r2SCAN-L gives PtCu3 (Pm-3m) a cell volume V of 51.20 Å³, a number of formula units Z of 1 and a volume per atom of 12.80 Å³. r2SCAN+D4 predicts that cadmium hydroxychloride (Cd(OH)Cl) (P3m1) has a cell volume V (Z = 1) of 59.52 Å³. DFT (r2SCAN) gives Eu2Ni12P7 (P-6) a cell volume V of 261.7 Å³ and a number of atoms in the cell of 21. DFT (PBE) predicts that HfZrSi2O8 (P422) has a cell volume V (12 atoms) of 118.3 Å³ and a volume per atom of 9.858 Å³. DFT (r2SCAN) gives chalcopyrite NaPN2 (I-42d) a cell volume V of 171.7 Å³ and a number of formula units Z of 4. DFT (PBEsol) gives Ga4SbN3 (P-43m) a cell volume V (8 atoms) of 119.7 Å³ and a volume per atom of 14.97 Å³. DFT (r2SCAN) predicts that Mg2ScZn (P4mm) has a cell volume V of 81.53 Å³, a number of atoms in the cell of 4 and a volume per atom of 20.38 Å³. DFT (r2SCAN) predicts that Ca3Mg2Ni7 (R-3m) has a cell volume V (hexagonal axes, 36 atoms) of 563.8 Å³. DFT (r2SCAN) predicts that Ta4NbMo5 (P4/mmm) has a cell volume V of 166.3 Å³ and a number of formula units Z of 1. DFT (PBEsol) predicts that BeZn2F6 (C222) has a cell volume V (18 atoms) of 333.2 Å³ and a volume per atom of 18.51 Å³. MACE-MPA-0 (machine-learned potential) gives PbCdSnTe3 (Imm2) a cell volume V (Z = 2) of 387.1 Å³ and a volume per atom of 32.26 Å³. r2SCAN+D3(BJ) predicts that C10H8P3O6V (C2) has a cell volume V of 649.5 Å³ and a number of atoms in the cell of 56.